Simulation summary

amorphous Ni$_5$TaB$_4$ by DFT-r2SCAN (remark: a learned potential made the glass; this method failed its lab check) => total thermal conductivity k (100 K) 1.82 W m-1 K-1, total thermal conductivity k (150 K) 2.61 W m-1 K-1, total thermal conductivity k (200 K) 3.35 W m-1 K-1, total thermal conductivity k (250 K) 4.06 W m-1 K-1, total thermal conductivity k (400 K) 6.10 W m-1 K-1, total thermal conductivity k (500 K) 7.44 W m-1 K-1
amorphous W54Ta38Ir8 by DFT-r2SCAN (remark: a learned potential made the glass; some cells are partly ordered; this method failed its lab check) => total thermal conductivity k (100 K) 2.12 W m-1 K-1, total thermal conductivity k (150 K) 3.01 W m-1 K-1, total thermal conductivity k (200 K) 3.88 W m-1 K-1, total thermal conductivity k (250 K) 4.75 W m-1 K-1, total thermal conductivity k (400 K) 7.40 W m-1 K-1, total thermal conductivity k (500 K) 9.17 W m-1 K-1